Simulation summary

## monoclinic Sr2VMoO6 (space group P2/m)
r2SCAN+U results
magnetic moment per formula unit: 0.00 μB

## triclinic CoV5O12 (space group P1)
r2SCAN+U results
magnetic moment per formula unit: 6.00 μB

## monoclinic Ca2P2S6 (space group P21/c)
r²SCAN results
total spin moment: 0.00 μB per formula unit

## monoclinic La2AlCrO6 (space group P21/c)
r²SCAN results
magnetic moment: 0.00 μB per formula unit

## tetragonal V2FeIr (space group P42/mmc)
r²SCAN results
remark: the magnetic order is undecided
magnetic moment: 2.90 μB/formula unit

## tetragonal CaPbTeO6 (space group P42nm)
r²SCAN results
magnetic moment: 0.00 μB per formula unit

## cubic Mn3GeB (space group Pm-3m)
r²SCAN results
net magnetisation per formula unit: 10.59 Bohr magnetons

## orthorhombic Co4IrPtNi2Al8 (space group Fmm2)
GGA-PBEsol results
remark: another spin order may be lower
net magnetic moment: 1.09 μB per formula unit

## monoclinic Al5Sb4P (space group P21)
r2SCAN+rVV10 results
magnetic moment: 0.00 μB/formula unit

## Ti5SiB2 (space group I4/mcm)
r²SCAN results
total magnetic moment per formula unit: 4.14 μB

## rhombohedral ScGa2CrO6 (space group R3)
mBJ results
remark: another spin order may be lower
total magnetic moment per formula unit: 3.0 μB

## tetragonal BaPb4S5 (space group I4/m)
r2SCAN+rVV10 results
magnetic moment: 0.00 μB per formula unit